First-principles data

With r²SCAN, we obtain for PbBiVO5 (C2/m, no. 12) (remark: without LO-TO splitting) a highest phonon wavenumber at q = 0 (without LO–TO splitting) of 859 cm^-1. With r²SCAN+rVV10, we obtain for Ba2HgO3 (R-3m, no. 166) (remark: without LO-TO splitting) a highest phonon wavenumber at q = 0 (without LO–TO splitting) of 660 cm^-1.